First-principles data

crystal	symmetry	system	theory	remark	result
Y2Pd3Ag2	C2/m, no. 12	-	DFT (r2SCAN)	metallic, and in good metals electrons carry most of the heat	ratio of bulk modulus to shear modulus 2.79; longitudinal wave speed c_L 4.11 km/s; sound velocity v_T (shear mode) 2.02 km/s; average acoustic velocity 2.27 km/s; θ_D 254 K; κ_min 0.64 W/m-K
Rh5AuC4	P3, no. 143	-	DFT (r2SCAN)	-	formation energy per atom 0.08 eV per atom
Fr2LiLuI6	Fm-3m	-	r2SCAN+rVV10	-	E_hull 0.0 meV/atom; ρ_calc 5.59 g/cm³; formation enthalpy with spin-orbit coupling -1.606 eV per atom
La2YCoSn	P4/mmm, no. 123	-	DFT (r2SCAN)	-	unscreened intraband plasma energy 3.78 eV; lowest principal unscreened plasma frequency 3.44 eV; energy of the lowest plasmon mode 12.12 eV; opaque-surface solar absorptance α_sol 48 %; fraction of daylight transmitted by a 10-nm-thick film 28 %; spectral width of the hyperbolic regime 0.00 eV
Sc3AgGa	Cmcm, no. 63	-	DFT (r2SCAN)	-	log-log slope of magnetic moment versus volume -0.27; bulk modulus B 78.0 GPa
BiSiF7	P21, no. 4	electron carriers	HSE06+SOC	The electrons are so heavy that they may hop rather than move in bands, which the calculation assumes	maximum power factor per unit relaxation time (PF/τ) at 300 K 7.1 ×10¹⁰ W/(m K² s); maximum power factor per unit relaxation time (PF/τ) at 600 K 11 ×10¹⁰ W/(m K² s); maximum power factor per unit relaxation time (PF/τ) at 900 K 13 ×10¹⁰ W/(m K² s)
O'3-sodium manganese dioxide	-	-	r2SCAN+U	-	mean force-constant self-term for Na 75 N/m; mean force-constant self-term for Mn 320 N/m; mean force-constant self-term for O 189 N/m
Sc3CuN	Imma, no. 74	-	DFT (r2SCAN)	-	average Bader volume of Sc 11.8 Å³; average Bader volume of Cu 31.5 Å³; average Bader volume of N 14.5 Å³
BaBiAlS4	P21/m, no. 11	hole carriers	HSE06+SOC	-	maximum power factor per unit relaxation time (PF/τ) at 300 K 21 ×10¹⁰ W/(m K² s); maximum power factor per unit relaxation time (PF/τ) at 900 K 42 ×10¹⁰ W/(m K² s)
BaNi2Si2	P4/nmm, no. 129	-	DFT (r2SCAN)	-	spectral width of the hyperbolic regime 0.00 eV; ⟨ε_2^inter⟩ (800–2500 nm) 18
Al4BPAs4	Imm2, no. 44	-	PET-MAD-S 1.6 (machine-learned potential)	-	formation energy per atom -0.40 eV per atom
cubic AgSbF6 (100) grown on tetragonal SnO2 (100)	-	-	r2SCAN+rVV10	-	W_sep 0.433 J/m2; shortest nearest-neighbor distance across the interface 2.15 angstrom; interfacial dipole shift 0.267 eV
Zr2AgIn	P4/mmm, no. 123	-	OFR2	-	volume per atom 20.3 Å3/atom
Ca3Y3Sn4	Amm2, no. 38	-	DFT (r2SCAN)	-	stiffness matrix element C11 77.8 GPa; stiffness matrix element C12 36.7 GPa; stiffness matrix element C13 30.3 GPa; stiffness matrix element C22 112 GPa; stiffness matrix element C23 20.0 GPa; stiffness matrix element C33 107 GPa
TiMnGa2	P4/mmm, no. 123	-	DFT (PBEsol)	-	volume per atom 13.9 Å3/atom
TiV4Cr	P4/mmm, no. 123	-	DFT (r2SCAN)	-	electric field gradient (EFG) V_zz at titanium nuclei -0.11 ×10²¹ V/m²; titanium electric field gradient (EFG) asymmetry parameter 0.00; absolute value of the nuclear quadrupole coupling constant of titanium 0.659 MHz; frequency of the uppermost Ti NQR line 0.141 MHz; electric field gradient (EFG) V_zz at chromium nuclei -2.15 ×10²¹ V/m²; chromium electric field gradient (EFG) asymmetry parameter 0.00
ordered Ge0.625Si0.375	Cm, no. 8	-	hybrid DFT (HSE06)	-	minimum optical phonon frequency ω_min at the Γ point (imaginary modes negative) 76.59 1/cm
cadmium manganite (CdMn2O4)	I41/amd, no. 141	T/K = 600	r2SCAN+U	-	ω at 50% κ_ph accumulation (100 nm grains) 89 1/cm; ω at 90% κ_ph accumulation (100 nm grains) 403 1/cm
Ca3PdIn3Sn2	P-62m, no. 189	Sn-119 Moessbauer spectrometry	DFT (r2SCAN)	-	isomer shift at Sn nuclei (CaSnO3 or SnO2 standard) 1.96 mm/s; quadrupolar splitting for Sn 1.84 mm/s; electric field gradient (EFG) V_zz at tin nuclei -22.2 ×10²¹ V/m²; tin electric field gradient (EFG) asymmetry parameter 0.00
HoRhSn	P-62m, no. 189	-	DFT (r2SCAN)	-	number of electrons in occupied 5d states per Ho atom 2.1; occupied Ho 5d band centre relative to E_F -2.41 eV; number of electrons in occupied 4d states per Rh atom 8.4; occupied Rh 4d band centre relative to E_F -2.30 eV; number of electrons in occupied 5s states per Sn atom 1.3; occupied Sn 5s band centre relative to E_F -7.81 eV
SrSn4Se8	R-3m, no. 166	-	r2SCAN+rVV10	-	real permittivity ε′ at 633 nm 8.9; imaginary dielectric function ε_2(633 nm) 1.5
K2Sn2S5	C2/c	-	r2SCAN+SOC	-	magnitude of the valence-band spin splitting 0.00 meV; spin-splitting parameter α of the valence band 0.00 eV Å; conduction band spin-splitting energy 0.00 meV; spin-splitting parameter α of the conduction band 0.00 eV Å
CaRhO6Br	P312, no. 149	-	DFT (PBEsol)	-	computed VBM–CBM gap 0.46 eV
La2N2S	C2/c, no. 15	T/K = 600	DFT (r2SCAN)	-	median mean free path of heat carriers 13 nm; median v_g (heat carriers) 2.6 km/s; median relaxation time of heat-carrying phonons 4.4 ps
Na2CuAsS4	I-4	-	DFT (r2SCAN)	-	average electron effective mass 2.00 m_0
ordered ZrSi0.25Ge1.75	Cm, no. 8	-	SevenNet-l3i5 (machine-learned potential)	-	volume per atom 18.4 Å3/atom
YNiRuGa2	I-4m2	-	DFT (r2SCAN)	-	real permittivity ε′ at 633 nm -5.2; imaginary dielectric function ε_2(633 nm) 18
hexagonal barium aluminate	P63, no. 173	(0001) surface, terminated by 3 Al over AlO3, from the bulk band edges	DFT (r2SCAN)	-	surface ionization energy 6.56 eV
Ta6As5P	P-62m, no. 189	-	DFT (PBEsol)	-	formation energy per atom -0.67 eV per atom
V2O2F3	Cc, no. 9	-	r2SCAN+U	-	E_hull 40 meV/atom; ρ_calc 3.90 g/cm³
Gd3Al2Ge2	Cmcm, no. 63	-	PBE+U	-	lattice parameter a 4.188 angstrom; b 11.02 angstrom; lattice parameter c 14.04 angstrom
Zr2Pt2GaBi	I-42d, no. 122	interstitial H atom	r2SCAN with HSE06 band edges	-	E(1+/1-) - E_VBM 0.91 eV; E_CBM - E(1+/1-) 0.33 eV